First-principles data

Calculations on the Ba-Sr-In-Al compound BaSr4InAl5 (#187) with r²SCAN yield a ⟨q_Bader⟩(Ba) of 0.96 e, a ⟨q_Bader⟩(Sr) of 1.23 e, a ⟨q_Bader⟩(In) of -1.99 e and a ⟨q_Bader⟩(Al) of -0.78 e.

Calculations on Ag2TiF7 (C2/c) with r²SCAN yield a ⟨q_Bader⟩(Ag) of 1.11 e, a ⟨q_Bader⟩(Ti) of 2.52 e and a ⟨q_Bader⟩(F) of -0.68 e.

Calculations on the zinc zirconium nitride ZnZr6N4 (#63) with r²SCAN yield a ⟨q_Bader⟩(Zn) of -1.77 e, a ⟨q_Bader⟩(Zr) of 1.60 e and a ⟨q_Bader⟩(N) of -1.96 e.

Calculations on the Sr-Ir-Cu-Ga compound Sr2Ir3CuGa4 (#115) with r²SCAN yield a ⟨q_Bader⟩(Sr) of 1.41 e, a ⟨q_Bader⟩(Ir) of -1.36 e, a ⟨q_Bader⟩(Cu) of -0.15 e and a ⟨q_Bader⟩(Ga) of 0.36 e.

With r²SCAN, we obtain for the Hf-Zr-Ir compound Hf2ZrIr3 (#65) a ⟨q_Bader⟩(Hf) of 1.77 e, a ⟨q_Bader⟩(Zr) of 1.65 e and a ⟨q_Bader⟩(Ir) of -1.73 e.

Calculations on the Nb-V-Au compound Nb6VAu (#65) with r²SCAN yield a ⟨q_Bader⟩(Nb) of 0.24 e, a ⟨q_Bader⟩(V) of 0.23 e and a ⟨q_Bader⟩(Au) of -1.65 e.

Calculations on Y2Ir5P2 (P4/mmm) with r²SCAN yield a ⟨q_Bader⟩(Y) of 1.82 e, a ⟨q_Bader⟩(Ir) of -0.66 e and a ⟨q_Bader⟩(P) of -0.16 e.

With r²SCAN, we obtain for the lanthanum chromium platinum arsenide La2CrPt3As4 (#115) a ⟨q_Bader⟩(La) of 1.64 e, a ⟨q_Bader⟩(Cr) of 0.70 e, a ⟨q_Bader⟩(Pt) of -0.86 e and a ⟨q_Bader⟩(As) of -0.35 e.

Calculations on the Sc-Pd-Zn-Ga compound ScPd2ZnGa2 (#164) with r²SCAN yield a ⟨q_Bader⟩(Sc) of 1.59 e, a ⟨q_Bader⟩(Pd) of -0.96 e, a ⟨q_Bader⟩(Zn) of 0.24 e and a ⟨q_Bader⟩(Ga) of 0.04 e.

With r²SCAN, we obtain for the scandium nickel carbide ScNi3C (#221) a ⟨q_Bader⟩(Sc) of 1.62 e, a ⟨q_Bader⟩(Ni) of -0.16 e and a ⟨q_Bader⟩(C) of -1.14 e.

With r²SCAN, we obtain for B8O (#6) a ⟨q_Bader⟩(B) of 0.21 e and a ⟨q_Bader⟩(O) of -1.67 e.

With r²SCAN, we obtain for the Ba-Al compound Ba3Al (#62) a ⟨q_Bader⟩(Ba) of 0.82 e and a ⟨q_Bader⟩(Al) of -2.19 e.

With r²SCAN, we obtain for FeCo4Zn2 (Cmmm) a ⟨q_Bader⟩(Fe) of 0.25 e, a ⟨q_Bader⟩(Co) of -0.09 e and a ⟨q_Bader⟩(Zn) of 0.06 e.

Calculations on Rh5Pd (P4/mmm) with r²SCAN yield a ⟨q_Bader⟩(Rh) of 0.01 e and a ⟨q_Bader⟩(Pd) of -0.07 e.

With r²SCAN, we obtain for Fe2RuGe (F-43m) a ⟨q_Bader⟩(Fe) of 0.32 e, a ⟨q_Bader⟩(Ru) of -0.64 e and a ⟨q_Bader⟩(Ge) of 0.00 e.

With r²SCAN, we obtain for Mg2InCr3S8 (R-3m) a ⟨q_Bader⟩(Mg) of 1.68 e, a ⟨q_Bader⟩(In) of 1.46 e, a ⟨q_Bader⟩(Cr) of 1.45 e and a ⟨q_Bader⟩(S) of -1.14 e.

Calculations on Ca3Sc2(SeO3)6 (#167) with r²SCAN yield a ⟨q_Bader⟩(Ca) of 1.68 e, a ⟨q_Bader⟩(Sc) of 2.15 e, a ⟨q_Bader⟩(Se) of 2.05 e and a ⟨q_Bader⟩(O) of -1.20 e.

Calculations on RbUSe2F (P21/m) with r2SCAN+rVV10 yield a ⟨q_Bader⟩(Rb) of 0.85 e, a ⟨q_Bader⟩(U) of 2.15 e, a ⟨q_Bader⟩(Se) of -1.13 e and a ⟨q_Bader⟩(F) of -0.75 e.

Calculations on the Mg-Au-In compound Mg3Au4In7 (#12) with r²SCAN yield a ⟨q_Bader⟩(Mg) of 1.55 e, a ⟨q_Bader⟩(Au) of -1.39 e and a ⟨q_Bader⟩(In) of 0.13 e.

Calculations on ordered Cs0.5K0.5SH (#6) with r2SCAN+rVV10 yield a ⟨q_Bader⟩(Cs) of 0.80 e, a ⟨q_Bader⟩(K) of 0.85 e, a ⟨q_Bader⟩(H) of -0.11 e and a ⟨q_Bader⟩(S) of -0.71 e.

With r2SCAN+U, we obtain for NaMgCrF6 (P-31c) a ⟨q_Bader⟩(Na) of 0.92 e, a ⟨q_Bader⟩(Mg) of 1.79 e, a ⟨q_Bader⟩(Cr) of 2.05 e and a ⟨q_Bader⟩(F) of -0.79 e.

Calculations on SmMo2SbO9 (#15) with r²SCAN yield a ⟨q_Bader⟩(Sm) of 2.35 e, a ⟨q_Bader⟩(Mo) of 2.75 e, a ⟨q_Bader⟩(Sb) of 2.02 e and a ⟨q_Bader⟩(O) of -1.10 e.

Calculations on TaH6C2O2Br3 (#2) with r2SCAN+rVV10 yield a ⟨q_Bader⟩(Ta) of 2.66 e, a ⟨q_Bader⟩(H) of 0.07 e, a ⟨q_Bader⟩(C) of 0.41 e, a ⟨q_Bader⟩(O) of -1.16 e and a ⟨q_Bader⟩(Br) of -0.53 e.

With r2SCAN+U, we obtain for manganese sulfate (#31) a ⟨q_Bader⟩(Mn) of 1.64 e, a ⟨q_Bader⟩(S) of 4.09 e and a ⟨q_Bader⟩(O) of -1.43 e.

Calculations on the magnesium manganese oxide Mg2Mn3O8 (#186) with r2SCAN+U yield a ⟨q_Bader⟩(Mg) of 1.76 e, a ⟨q_Bader⟩(Mn) of 2.01 e and a ⟨q_Bader⟩(O) of -1.19 e.